Computed values

PBEsol run on Sr₂InGe₂ (strontium indium germanide) (space group P4/mbm) finished: logarithmic mean energy of the phonons that couple = 7.2 meV, London penetration depth without defects = 84 nm, coherence length without defects = 79 nm, spread of the superconducting gap over the Fermi surface = 53 %, product of λ and the phonons' mean square energy = 98 meV²
PBEsol run on KAuGeH (space group P3m1) finished: logarithmic mean energy of the phonons that couple = 6.1 meV, London penetration depth without defects = 58 nm, coherence length without defects = 583 nm, spread of the superconducting gap over the Fermi surface = 36 %, product of λ and the phonons' mean square energy = 109 meV²
PBEsol run on Nb₂W intermetallic (space group I4/mmm) finished: logarithmic mean energy of the phonons that couple = 15.0 meV, London penetration depth without defects = 32 nm, coherence length without defects = 300 nm, spread of the superconducting gap over the Fermi surface = 55 %, product of λ and the phonons' mean square energy = 208 meV²
PBEsol run on LiNb₂N₃ (lithium niobium nitride) (space group Immm) finished: logarithmic mean energy of the phonons that couple = 24.2 meV, London penetration depth without defects = 51 nm, coherence length without defects = 15 nm, spread of the superconducting gap over the Fermi surface = 58 %, product of λ and the phonons' mean square energy = 1505 meV²
PBEsol run on Na2AuPb (space group F-43m) finished: logarithmic mean energy of the phonons that couple = 6.0 meV, London penetration depth without defects = 49 nm, coherence length without defects = 2202 nm, product of λ and the phonons' mean square energy = 30 meV²
PBEsol run on SrTaN₂ (strontium tantalum nitride) (space group R3̄m) finished: logarithmic mean energy of the phonons that couple = 23.4 meV, London penetration depth without defects = 50 nm, coherence length without defects = 56 nm, spread of the superconducting gap over the Fermi surface = 21 %, product of λ and the phonons' mean square energy = 1106 meV²
PBEsol run on potassium hexaboride (space group Pm3̄m) finished: logarithmic mean energy of the phonons that couple = 68.0 meV, product of λ and the phonons' mean square energy = 1787 meV²
PBEsol run on Ru₂Pd₂Be₃ intermetallic (space group I4/mmm) finished: logarithmic mean energy of the phonons that couple = 25.4 meV, London penetration depth without defects = 56 nm, coherence length without defects = 202 nm, spread of the superconducting gap over the Fermi surface = 82 %, product of λ and the phonons' mean square energy = 438 meV²
PBEsol run on ThRhSi (space group P63/mmc) finished: logarithmic mean energy of the phonons that couple = 6.7 meV, London penetration depth without defects = 81 nm, coherence length without defects = 10 nm, spread of the superconducting gap over the Fermi surface = 50 %, product of λ and the phonons' mean square energy = 235 meV²
PBEsol run on Na₂PtH₃ (sodium platinum hydride) (space group P4₂/mmc) finished: logarithmic mean energy of the phonons that couple = 40.2 meV, product of λ and the phonons' mean square energy = 2009 meV²
PBEsol run on Zr₂CSe MAX phase finished: logarithmic mean energy of the phonons that couple = 29.0 meV, product of λ and the phonons' mean square energy = 183 meV²
PBEsol run on NbW2B4 (space group Immm) finished: logarithmic mean energy of the phonons that couple = 25.8 meV, London penetration depth without defects = 39 nm, coherence length without defects = 193 nm, spread of the superconducting gap over the Fermi surface = 49 %, product of λ and the phonons' mean square energy = 853 meV²